Simulation summary

Calculations on rhombohedral K2RbBiF6 (potassium rubidium bismuth fluoride) (R3, rhombohedral) (+3% biaxial (11-20) strain at constant perpendicular cell length) with GGA-PBEsol yield a lowest optical phonon at the zone centre (negative if imaginary) of 67.67 cm⁻¹, a mean electronic relative permittivity of 2.135 and a long-wavelength refractive index (mean over directions) of 1.461.
Calculations on monoclinic Sn3Pb3Se2Te4 (C2/m, monoclinic) (+3% biaxial (010) strain at constant perpendicular cell length) with GGA-PBEsol (remark: doubtful: differences from other cells or methods may come from unequal k-meshes, smearings or other settings) yield a lowest optical phonon at the zone centre (negative if imaginary) of -44.45 cm⁻¹.
With rVV10, we obtain for rhombohedral H4GeNCl3 (R3, rhombohedral) (pressure: 0.5 GPa) (remark: doubtful: it relaxed to a cell whose proportions differ from the given one's by over 8%) a lowest optical phonon at the zone centre (negative if imaginary) of 66.43 cm⁻¹.
Calculations on orthorhombic Rb2Cu2HfS4 (rubidium copper hafnium sulfide) (C222, orthorhombic) with AM05 yield a lowest optical phonon at the zone centre (negative if imaginary) of 50.76 cm⁻¹.